CeSn3S8 (Pm-3m, No. 221) by MS1 (remark: doubtful: the cell and its end members may not have kept one structure) -> E_mix (ref. CeS2 and SnS2, both Fm-3m) 13.54 meV per atom